DFT results

ScPt2 (I4/mmm); PBEsol (remark: without LO-TO splitting); top optical phonon 219 cm⁻¹
Bi1 Rb1 Zn1 (P4/nmm, #129); PET-MAD-S 1.6 (machine-learned potential) (remark: without LO-TO splitting); top optical phonon 152 cm⁻¹
Fe3 Mo1 Nb2 (R-3m, #166); PBEsol (remark: without LO-TO splitting); top optical phonon 317 cm⁻¹
Ga3Al4P3As4 (R3m); PET-OMAD-S (machine-learned potential) (remark: without LO-TO splitting); top optical phonon 433 cm⁻¹